## Hg1 Mg3 O4 in Pmn21
BSE on r2SCAN results
oxygen K-edge XANES linear dichroic signal: 1.43 Mb
Bethe-Salpeter exciton binding energy Eb of the first O 1s absorption peak: 0.5 eV